DFT results

| compound | space group | functional | cell volume V (hexagonal axes, Z = 3) [Å³] | volume per atom [Å³] |
|---|---|---|---|---|
| KRhS2 | R-3m | r²SCAN | 239.4 | 19.95 |